LiCrO2 (lithium chromium oxide) in #63 | HSE06 | net magnetic moment 0.00 μB/formula unit
HfTiN (hafnium titanium nitride) in #156 | PBEsol | net magnetic moment 0.00 μB/formula unit
CsTi2As2O in Amm2 | r²SCAN (remark: the magnetic order is undecided) | net magnetic moment 0.55 μB/formula unit
Mg6Se5S in #12 | r²SCAN | net magnetic moment 0.00 μB/formula unit
NaSc12Zr9S24 in P-62m | r2SCAN+rVV10 | net magnetic moment 0.00 μB/formula unit
CuMn2WN4 in I-4 | r²SCAN | net magnetic moment 0.74 μB/formula unit
VPt2Ga intermetallic in #194 | PBEsol | net magnetic moment 0.24 μB/formula unit